Calculated properties

formula & symmetry & case & method & remark & calculated bandgap energy [eV] \\
\hline
K$_3$Ag$_2$AuAs$_2$ & C2/m & (001) plane strained biaxially by -2.4% & HSE06 & - & 1.38 \\
BaLa2Nb2O9 & I4/mmm & - & PBE0 & - & 3.75 \\
CsLiMoBr$_6$ & C2 & - & HSE06 & - & 1.31 \\
Cs$_6$AlAs$_3$ & P2$_1$/m & - & HSE06 & - & 1.38 \\
MgBeCl4 & Cmcm & - & HSE06 & - & 6.01 \\
CaEuV$_2$O$_8$ & I$\bar{4}$m2 & - & r²SCAN & - & 0.00 \\
BiF4 & I4/mmm & - & HSE06 & - & 2.36 \\
PbMg$_2$Cl$_6$ & P$\bar{3}$1m & applied [1$\bar{1}$00]–[11$\bar{2}$0] shear of +2.25% & BEEF-vdW & - & 4.34 \\
La$_3$Pt$_4$Ge$_2$Si$_2$ & Immm & - & r²SCAN & - & 0.00 \\
Bi$_2$IrO$_6$ & P4$_2$/mnm & - & r²SCAN & - & 0.00 \\
ordered Hf$_{0.5}$Ti$_{0.5}$Nb$_4$ & Cmmm & (010) plane strained biaxially by +4.5% & HSE06 & - & 0.00 \\
Mg$_2$Sc$_3$Ni$_2$ & - & (110)-oriented film, ca. 11 Å thick, in the ordered crystal's own setting, outermost Mg sites occupied by Cd & PBEsol & - & 0.00 \\
Hg2Be4S3Se3 & P3m1 & - & evGW0@PBEsol & - & 2.00 \\
B$_2$Al$_4$P$_5$As & P3m1 & - & MS2 & - & 0.96 \\
Sc2IrAgAl4 & Amm2 & -1.5% biaxial strain in the (010) plane & WC & - & 0.00 \\
HfSeH2 & R3m & - & r²SCAN & doubtful: two programs disagree under PBEsol & 0.84 \\
Lu$_8$Bi$_7$SiO$_{32}$ & C2 & - & r2SCANh & - & 0.56 \\
Na$_2$CaPbCl$_6$ & R3 & - & HSE06 & - & 5.34 \\
Lu$_2$CoAl$_3$ & P6$_3$/mmc & - & r²SCAN & - & 0.00 \\
AcPS & Pnma & - & r2SCAN+rVV10 & - & 0.56 \\
RbNpF$_6$ & R$\bar{3}$ & - & HSE06 & - & 3.52 \\
Cs2S & P63/mmc & - & HSE06 & - & 3.24 \\
Y$_2$Sc$_3$S$_6$ & C2/m & - & r2SCAN+rVV10 & - & 0.00 \\
CuC4ONH7Cl & C2/m & - & r2SCAN+rVV10 & - & 2.91 \\